First-principles data

We ran HSE06 on I on Te's site in rhombohedral Sb2Te3 [R-3m] (site 6c at 0 0 0.21) (remark: further charges may be stable) and found that its E(+/0) - E_VBM is 0.45 eV and its E_CBM - E(+/0) is 0.00 eV.